First-principles data

formula  symmetry  method  result
monoclinic Zr2WCrMo2  No. 12  PET-OMat-S (machine-learned potential)  volume of the unit cell (Z = 2) 212.0 Å³
monoclinic Ti4CoNiAl5  No. 6  GGA-PBEsol  volume of the unit cell 166.1 Å³; number of formula units Z 1; volume per atom 15.10 Å³
Cu2Al2SeSTe2  C2  HSE  conventional cell volume 381.1 Å³; number of formula units Z 2; volume per atom 23.82 Å³
rhombohedral AuSn  No. 166  PET-MAD-S 1.6 (machine-learned potential)  unit cell volume (hexagonal axes) 138.8 Å³; number of atoms in the cell 6
TiMo3Si2C6  P3m1  r²SCAN-L  unit-cell volume 144.6 Å³; number of formula units Z 1
tetragonal WNi3In2  No. 123  HSE  volume of the conventional unit cell (6 atoms) 85.87 Å³
Mo6B3C  Amm2  rVV10  volume of the unit cell 231.9 Å³; number of formula units Z 2
B2 MgY  Pm-3m  GGA-PBEsol  unit cell volume (2 atoms) 53.07 Å³
trigonal AlBN2  No. 164  rev-vdW-DF2  cell volume V (8 atoms) 99.40 Å³
monoclinic MgCd3O4  No. 6  WC  cell volume 243.5 Å³; number of formula units Z 2; volume per atom 15.22 Å³
Zn2VO4  C2/m  GGA-PBEsol  unit cell volume (14 atoms) 156.3 Å³
kesterite Cu2ZnGeS4  -  r²SCAN  volume of the unit cell (16 atoms) 296.5 Å³; volume per atom 18.53 Å³
tetragonal V2Ir3Sn  No. 123  vdW-DF2  volume of the conventional unit cell 100.9 Å³; number of formula units Z 1
cubic HfZrMoAu  No. 216  HSE  cell volume V 300.3 Å³; number of formula units Z 4; volume per atom 18.77 Å³
AgTlGeSe4  I-4  GGA-PBEsol  unit cell volume 359.9 Å³; number of atoms in the cell 14
hexagonal Hf4C2SbAs  No. 187  GGA-PBEsol  unit-cell volume (8 atoms) 129.3 Å³
cubic Mg4Tl3Ag  No. 229  GGA-PBEsol  unit cell volume 350.2 Å³; number of atoms in the cell 16
NbN  Fm-3m  r²SCAN  cell volume V (Z = 4) 85.80 Å³; volume per atom 10.72 Å³
orthorhombic HfZr2Ni4Ge4  No. 71  r²SCAN  volume of the unit cell 327.5 Å³; number of atoms in the cell 22
Ag2CdSiS4  I-42m  r²SCAN+rVV10  unit-cell volume 350.7 Å³; number of formula units Z 2; volume per atom 21.92 Å³
hexagonal BaSrNH  No. 186  r²SCAN  volume of the conventional unit cell (8 atoms) 178.3 Å³
PbGe3O8  Immm  GGA-PBEsol  unit cell volume 254.0 Å³; number of formula units Z 2
rhombohedral BaNiGa2  No. 166  r²SCAN  unit cell volume (hexagonal axes) 271.7 Å³; number of formula units Z 3
Hg2Zn2Se3Te  C2  PET-MAD-S 1.6 (machine-learned potential)  unit cell volume 437.2 Å³; number of atoms in the cell 16
tetragonal Ni8B3C  No. 89  HISS  unit-cell volume 99.97 Å³; number of atoms in the cell 12; volume per atom 8.331 Å³
tetragonal Cu3Bi  No. 139  GGA-PBEsol  unit cell volume 122.9 Å³; number of formula units Z 2; volume per atom 15.36 Å³
monoclinic Ta2Cr2CN3  No. 12  GGA-PBE  cell volume V 152.5 Å³; number of atoms in the cell 16
TiTaCo4Al2  R-3m  r²SCAN  unit cell volume (hexagonal axes) 302.9 Å³; number of atoms in the cell 24
orthorhombic perovskite MgGeO3  -  r²SCAN0+SOC  unit-cell volume 178.6 Å³; number of atoms in the cell 20
cubic Pd3Al  No. 221  HSE  cell volume 58.09 Å³; number of formula units Z 1; volume per atom 14.52 Å³
Ca2PdSn(SO4)6  R3  HSEsol  unit cell volume (hexagonal axes) 1419 Å³; number of formula units Z 3; volume per atom 13.91 Å³
orthorhombic Cs2Cd7Te8  No. 21  r²SCAN+rVV10  unit cell volume (34 atoms) 1204 Å³